DFT-HSE06 gives a N–N defect pair (N_O–N_O) in alpha-quartz SiO2 (space group P3_221, no. 154) (remark: the host may rearrange around N_O–N_O(+2)) an ε(+/2+) − Ev of 0.84 eV and an Ec − ε(+/2+) of 6.94 eV. DFT-HSE06 gives a Cr antisite on the Ga site in RbGaCr2O8 (space group C2/m, no. 12) (remark: further charges may be stable) an ε(0/+) − Ev of 1.08 eV, an Ec − ε(0/+) of 2.68 eV, an ε(−/0) − Ev of 3.74 eV and an Ec − ε(−/0) of 0.02 eV. DFT-HSE06 gives a Sb dopant on a Se site in AgScP2Se6 (space group P-31c, no. 163) an ε(2+/3+) − Ev of 0.25 eV, an Ec − ε(2+/3+) of 2.13 eV, an ε(+/2+) − Ev of 0.41 eV, an Ec − ε(+/2+) of 1.97 eV, an ε(0/+) − Ev of 0.47 eV and an Ec − ε(0/+) of 1.92 eV. DFT-HSE06 predicts that a vacancy–Ta defect pair (V_Zr–Ta_Zr) in baddeleyite (ZrO2) (remark: the host may rearrange around Ta_Zr–v_Zr(+1); the host may rearrange around Ta_Zr–v_Zr(0)) has an ε(0/+) − Ev of 1.72 eV and an Ec − ε(0/+) of 3.49 eV. r²SCAN+rVV10 with HSE06 band edges predicts that a F dopant on a Se site in Sc2TeSe2 (space group Immm, no. 71) has an ε(0/+) − Ev of 1.32 eV and an Ec − ε(0/+) of 0.02 eV. DFT-r2SCAN predicts that a vacancy–C defect pair (V_Ge–C_Si) in zinc-blende Si0.5Ge0.5 (an ordered alloy) (remark: C_Si–v_Ge(0) can rearrange into a lower defect; C_Si–v_Ge(-1) can rearrange into a lower defect) has an ε(−/0) − Ev of 0.26 eV. DFT-HSE06 gives interstitial S in Zn2OS (space group I-42d) an ε(0/2+) − Ev of 0.73 eV and an Ec − ε(0/2+) of 1.83 eV. r²SCAN with HSE06 band edges gives a Zn antisite on the Cu site in CuZn2InSe4 (space group I-42m, no. 121) an ε(0/+) − Ev of 1.42 eV and an Ec − ε(0/+) of 0.01 eV. DD-RSH-CAM predicts that a Pt self-interstitial in Na2PtH6 (space group Fm-3m, no. 225) has an ε(−/0) − Ev of 5.31 eV, an Ec − ε(−/0) of 0.74 eV, an ε(2−/−) − Ev of 5.77 eV and an Ec − ε(2−/−) of 0.29 eV. DFT-HSE06 gives an O vacancy in beta-SrAl2O4 (space group P6_3, no. 173) (site 6c at 0.09 0.37 0.51) (remark: further charges may be stable) an ε(0/2+) − Ev of 3.51 eV and an Ec − ε(0/2+) of 2.32 eV. DFT-HSE06 predicts that a K vacancy in K3Au3Sb2 (space group R-3m, no. 166) (site 6c at 0 0 0.42) has an ε(−/0) − Ev of 0.02 eV and an Ec − ε(−/0) of 1.37 eV. r²SCAN+rVV10 with HSE06 band edges gives a Nb dopant on a W site in WO2Cl2 (space group Pmc2_1, no. 26) an ε(−/+) − Ev of 1.21 eV and an Ec − ε(−/+) of 1.98 eV. r²SCAN+rVV10 with HSE06 band edges gives a Mo vacancy in 2H-MoS2 (space group P6_3/mmc, no. 194) (remark: The perfect crystal gains by a distortion that a defect or a carrier set off in another calculation, so it is probably unstable at 0 K, and these numbers are for the undistorted form) an ε(3−/2−) − Ev of 1.43 eV and an Ec − ε(3−/2−) of 0.01 eV. r²SCAN with HSE06 band edges gives O on As's site in YZnAsO (space group P4/nmm) an ε(−/+) − Ev of 0.67 eV and an Ec − ε(−/+) of 1.13 eV. r²SCAN+rVV10 with HSE06 band edges predicts that a Se self-interstitial in In2TeSe4 (space group I4/m, no. 87) has an ε(+/2+) − Ev of 0.58 eV, an Ec − ε(+/2+) of 1.48 eV, an ε(0/+) − Ev of 0.58 eV, an Ec − ε(0/+) of 1.47 eV, an ε(2−/0) − Ev of 1.72 eV and an Ec − ε(2−/0) of 0.33 eV. DFT-HSE06 predicts that a Se vacancy in ordered CdTe0.75Se0.25 (space group R3m, no. 160) (remark: further charges may be stable) has an ε(0/2+) − Ev of 0.87 eV and an Ec − ε(0/2+) of 0.32 eV. r²SCAN with HSE06 band edges gives a B vacancy in B4C (space group Cm, no. 8) (site 2a at 0.69 0 0.81) (remark: further charges may be stable) an ε(0/+) − Ev of 0.54 eV, an Ec − ε(0/+) of 3.26 eV, an ε(−/0) − Ev of 1.35 eV and an Ec − ε(−/0) of 2.45 eV. DFT-HSE06 predicts that a N dopant on a S site in olivine-type Ca2SiS4 (site 4c at 0.05 0.25 0.72) has an ε(+/2+) − Ev of 0.35 eV, an Ec − ε(+/2+) of 3.90 eV, an ε(0/+) − Ev of 0.63 eV, an Ec − ε(0/+) of 3.62 eV, an ε(−/0) − Ev of 1.09 eV and an Ec − ε(−/0) of 3.16 eV. DFT-HSE06 gives a Cl dopant on an O site in Mg3WO6 (space group R-3, no. 148) (site 18f at 0.02 0.2 0.4) (remark: further charges may be stable) an ε(0/+) − Ev of 4.04 eV and an Ec − ε(0/+) of 0.76 eV. DFT-HSE06 gives a Te self-interstitial in kawazulite (Bi2Te2Se) an ε(0/+) − Ev of 0.43 eV and an Ec − ε(0/+) of 0.27 eV. r²SCAN+rVV10 with HSE06 band edges gives an As dopant on a Se site in Rb3GePSe7 (space group P-1, no. 2) (site 2i at 0.04 0.93 0.69) an ε(0/+) − Ev of 0.62 eV, an Ec − ε(0/+) of 1.88 eV, an ε(−/0) − Ev of 1.22 eV and an Ec − ε(−/0) of 1.28 eV. DFT-r2SCAN predicts that an Al dopant on a Si site in a-Si-N-O (40 at.% N and 20 at.% O, balance Si) (mean over sites) (remark: the same calculation in HSE06 failed its lab check in oxides; a learned potential made the glass) has an ε(−/0) − Ev of 0.38 eV. DFT-HSE06 gives interstitial Au in Au3ScO6 (space group P-1) (remark: further charges may be stable) an ε(2+/3+) − Ev of 0.53 eV, an Ec − ε(2+/3+) of 2.01 eV, an ε(+/2+) − Ev of 0.88 eV, an Ec − ε(+/2+) of 1.66 eV, an ε(0/+) − Ev of 1.08 eV and an Ec − ε(0/+) of 1.46 eV. DD-RSH-CAM predicts that a Be dopant on a B site in Sr6ScAl(BO3)6 (space group R-3, no. 148) (remark: further charges may be stable) has an ε(−/+) − Ev of 2.83 eV and an Ec − ε(−/+) of 6.21 eV.